[r²SCAN+rVV10] Co2PdNb4S12 (C2/m): barrier to sliding = 4.62 meV/Å², barrier to sliding, at the harder gap if there are two = 4.62 meV/Å²
[DFT (LDA)] intermetallic Ni4Al (No. 87): volume = 10.5 Å³/atom
[DFT-r2SCAN] La2SbO (No. 129): phonon-limited resistivity at 300 K along the best direction in r2SCAN = 32.69 μΩ cm
[r²SCAN+rVV10] Ir (001)/B-type pentoxide-structured Nb2O5 (100) (remark: this method failed a lab check: a work of adhesion's change between two substrates): work of separation = 1.80 J/m², work of adhesion (at most twice the metal's surface energy) = 1.80 J/m², contact angle = 120 degrees
[DFT-r2SCAN] Nb3B2 (niobium boride) (No. 127): vibrational free energy (50 K) = 64 meV/atom, vibrational free energy (100 K) = 63 meV/atom, vibrational free energy (200 K) = 56 meV/atom, vibrational free energy (298 K) = 41 meV/atom, vibrational free energy (600 K) = -42 meV/atom, vibrational free energy (1000 K) = -207 meV/atom
[DFT-r2SCAN] intermetallic MgGa3Al2 (No. 65): bulk modulus = 65 GPa
[r²SCAN+rVV10 with HSE06 band edges] Nb2PS10 (No. 18), F substitutional on S, 4c site (0.19, 0.72, 0.07), most favorable growth conditions for this defect (remark: further charges may be stable): formation energy with Fermi level at valence band top (charge +1) = 1.15 eV, formation energy with Fermi level at valence band top (charge 0) = 1.92 eV, formation energy with Fermi level at valence band top (charge -1) = 2.57 eV
[DFT-HSE06] Ca3Mn2W2O12 (P1): theoretical least direct gap = 2.76 eV, theoretical band gap with spin-orbit coupling = 2.62 eV
[r²SCAN + spin-orbit coupling] α-Bi2Se3, electrons as charge carriers (remark: The undoped crystal's own electrons and holes change the coefficient by 10 μV/K or more up to 10¹⁸ per cm³ at 300 K, up to 10¹⁹ at 600 K and up to 10¹⁹ at 900 K, and the second set's often at heavier doping and lower temperature too. Those values hang on the gap, and on giving electrons and holes the same relaxation time. r2SCAN usually makes a gap too narrow. HSE06 gives these bands a gap of 0.09 eV): highest power factor over relaxation time (with a coefficient of at least 100 microvolt per K, 300 K) = 1.6 ×10¹⁰ W/(m K² s), highest power factor over relaxation time (with a coefficient of at least 100 microvolt per K, 600 K) = 6.7 ×10¹⁰ W/(m K² s)
[r²SCAN+U, scaled to measurement] YCuMg3S5 (Pnnm), ion: Mn2+: energy of Mn²⁺'s emission from r2SCAN+U = 1.74 eV
[r²SCAN+rVV10 with HSE06 band edges] Ag2CdSiSe3S (No. 8), Co substitutional on Cd (remark: further charges may be stable): zero phonon line (hole capture at charge -1) = 1.13 eV, relaxation energy (hole capture at charge -1) = 0.12 eV, emission peak if radiative (hole capture at charge -1) = 1.01 eV, emission width at 300 K (hole capture at charge -1) = 0.19 eV
[DFT-r2SCAN] ZB GaAs, Mg substitutional on Ga adjacent to a Se substitutional on As: binding energy (positive if they attract) (Mg_Ga(-1) + Se_As(+1) → Mg_Ga–Se_As(0)) = 0.66 eV
[DFT-r2SCAN] SrAuTeO6 (No. 5): field gradient Vzz (Sr) = -4.68 ×10²¹ V/m², field gradient's asymmetry (Sr) = 0.30, quadrupole coupling size (Sr) = 34.5 MHz, highest NQR line (Sr) = 5.71 MHz, field gradient Vzz (Te) = 6.27 ×10²¹ V/m²
[DFT-r2SCAN] IrCo2AgAl4 (R-3m), (11-20) surface, 10.4 Å film: density of states within about 0.2 eV of the Fermi level = 0.532 states/eV per atom
[PBEsol+DMFT] D019 Fe3Sn (P63/mmc), +5.4% shear strain between [11-20] and [0001]: largest lasting moment of a d shell in the paramagnet = 1.911 μB, largest instantaneous moment of a d shell = 2.397 μB
[DFT-r2SCAN] intermetallic Zr4Ir7Sn6 (No. 229) (remark: metallic, and in good metals electrons carry most of the heat): bulk over shear modulus = 2.06, longitudinal sound speed = 4.88 km/s, transverse sound speed = 2.65 km/s, mean sound speed = 2.96 km/s, Debye temperature = 333 K, minimum lattice thermal conductivity = 0.81 W/(m K)
[r²SCAN + spin-orbit coupling] Pb2B2S5 (No. 92): valence spin splitting = 10 meV, valence spin splitting coefficient α = 0.11 eV Å, conduction spin splitting = 64 meV, conduction spin splitting coefficient α = 0.28 eV Å
[r²SCAN+rVV10] SrCa2Te3 (strontium calcium telluride) (No. 71), absolute temperature 600 K: frequency below which heat is carried (50%) = 46 cm-1, frequency below which heat is carried (90%) = 91 cm-1
[r²SCAN+rVV10] CsZn2NpCl8 (cesium zinc neptunium chloride) (No. 148): distance to the next valence band of its spin = 0.10 eV, distance to the valence top of the other spin = 1.64 eV
[DFT-PBEsol] intermetallic RhCu2Al4 (No. 139): lowest optical phonon at the zone centre (negative if imaginary) = 52.66 cm⁻¹, resistivity from phonons at 300 K (in the basal plane) = 13.19 μΩ cm, resistivity from phonons at 300 K (along c) = 12.40 μΩ cm, electron-phonon coupling constant λ = 0.423, electrons' mean free path at 300 K = 9.535 nm
[MACE-MPA-0 (machine-learned potential)] InAl2P2As (No. 119): lowest optical phonon at the zone centre (negative if imaginary) = 84.75 cm⁻¹
[DD-RSH-CAM] YZnAsO (No. 129), vacant Zn site: transition level above valence band (0/-2) = 0.22 eV, transition level below conduction band (0/-2) = 1.64 eV
[DFT-r2SCAN] Y2AgAl (P4/mmm): permittivity at 633 nm (ε1) = -0.71, permittivity at 633 nm (ε2) = 17
[DFT-HSE06] K2Ag2TiS4 (potassium silver titanium sulfide) (No. 21): theoretical least direct gap = 2.85 eV, theoretical band gap with spin-orbit coupling = 2.41 eV
[DFT-HSE06] HgTe0.619S0.381 (No. 154), chemically disordered alloy: gaps to the conduction edge at other points (M) = 1.48 eV
[DFT-r2SCAN] Y2Pt6Ge (yttrium platinum germanide) (No. 164): elastic constant (C11) = 288 GPa, elastic constant (C12) = 119 GPa, elastic constant (C13) = 138 GPa, elastic constant (C33) = 233 GPa, elastic constant (C44) = 27.2 GPa, elastic constant (C14) = 19.3 GPa
[DFT-HSE06] CsLiO (cesium lithium oxide) (No. 64): volume = 23.5 Å³/atom
[DFT-PBEsol] Mg6RhAg2 (P-3m1): lowest optical phonon at the zone centre (negative if imaginary) = 59.09 cm⁻¹
[HSE06 + spin-orbit coupling] ordered CuGa0.5Al0.5O2 (No. 164), electrons as charge carriers: highest power factor over relaxation time (300 K) = 3.1 ×10¹⁰ W/(m K² s), highest power factor over relaxation time (600 K) = 8.3 ×10¹⁰ W/(m K² s), highest power factor over relaxation time (900 K) = 14 ×10¹⁰ W/(m K² s)
[DFT-r2SCAN] chalcopyrite LiInSe2 (I-42d), (102) surface: surface energy = 0.49 J/m2
[DFT-r2SCAN] intermetallic Rh4PdBe5 (No. 123): absorption of a small sphere in water (400 to 700 nm) = 23 μm²/μm³, absorption of a small sphere in water (700 to 1350 nm) = 3.8 μm²/μm³
[DFT-r2SCAN] intermetallic Mg2AgAl (No. 47): reflectance (450 nm) = 83 %, reflectance (550 nm) = 87 %, reflectance (633 nm) = 85 %, reflectance (650 nm) = 84 %